Calculated properties

Crystal & Symmetry & Functional & Calculated band gap [eV] \\
\hline
Zr$_{2}$N$_{2}$O & I4/mmm & LDA & 1.5 \\
ZrTiMoCu & F$\bar{4}$3m & HISS & 0.0 \\